First-principles data

revTPSS gives CaGe (space group #63) a unit cell volume (8 atoms) of 195.2 Å³ and a volume per atom of 24.40 Å³. r²SCAN gives ZrPdCuAl (space group P-3m1) a unit cell volume of 129.9 Å³ and a number of atoms in the cell of 8. SCAN+rVV10 predicts that TiNBr (space group R-3m) has a unit cell volume (hexagonal axes, 18 atoms) of 290.3 Å³ and a volume per atom of 16.13 Å³. SevenNet-l3i5 (machine-learned potential) gives AuMn (space group #221) (remark: not the ground state) a unit cell volume (Z = 1) of 33.65 Å³. AM05 gives epsilon-titanium(II) oxide a unit cell volume of 60.65 Å³ and a number of formula units Z of 3. PBEsol predicts that CsRbAu2 (space group #123) has a unit cell volume of 137.3 Å³, a number of formula units Z of 1 and a volume per atom of 34.32 Å³. MACE-MPA-0+D3(BJ) (machine-learned potential) predicts that trimagnesium dinitride (space group #167) has a unit cell volume (hexagonal axes) of 350.1 Å³ and a number of atoms in the cell of 30. r²SCAN+rVV10 gives PdSi2Se5 (space group Cm) a unit cell volume of 405.3 Å³ and a number of atoms in the cell of 16. r²SCAN gives Cr5Ir (space group P4/mmm) a unit cell volume of 78.96 Å³ and a number of atoms in the cell of 6. AM05 gives Al2GaF9 (space group #164) a unit cell volume of 148.1 Å³ and a number of atoms in the cell of 12. r²SCAN predicts that V4C2AsCl (space group P-6m2) has a unit cell volume of 96.66 Å³ and a number of formula units Z of 1. MACE-MPA-0+D3(BJ) (machine-learned potential) predicts that Tl2BaCd2O4 (space group C2/m) has a unit cell volume (Z = 2) of 365.5 Å³. rev-vdW-DF2 gives MgGe2SnO5 (space group #156) a unit cell volume of 134.6 Å³ and a number of formula units Z of 1. CHGNet 0.3.0 (machine-learned potential) gives silicon(IV) oxide (space group #180) a unit cell volume of 126.5 Å³ and a number of atoms in the cell of 9. MACE-MPA-0 (machine-learned potential) gives Rb4PtAs2 (space group #12) a unit cell volume (Z = 2) of 578.6 Å³ and a volume per atom of 41.33 Å³. r²SCAN+rVV10 predicts that AgHgOI (space group #51) has a unit cell volume of 384.6 Å³ and a number of atoms in the cell of 16. r²SCAN predicts that Ca2Ni5B4 (space group #12) has a unit cell volume of 262.5 Å³ and a number of formula units Z of 2. r²SCAN+rVV10 predicts that TlTaS3 (space group #62) has a unit cell volume of 459.8 Å³, a number of formula units Z of 4 and a volume per atom of 22.99 Å³. PBEsol gives NaBaAs (space group #129) a unit cell volume of 177.1 Å³ and a number of formula units Z of 2. r²SCAN gives Au5Ni (space group #123) a unit cell volume of 97.94 Å³ and a number of formula units Z of 1. PBEsol gives Sn3Si3N8 (space group #146) a unit cell volume (hexagonal axes, 42 atoms) of 511.5 Å³. r²SCAN gives Ce2NBr (space group P63/mmc) a unit cell volume of 176.9 Å³ and a number of formula units Z of 2. OFR2 gives NiAu7 (space group #225) a unit cell volume (Z = 4) of 523.9 Å³. HISS+SOC predicts that Rb2Ag2HfS4 (space group C222) has a unit cell volume (18 atoms) of 507.4 Å³ and a volume per atom of 28.19 Å³.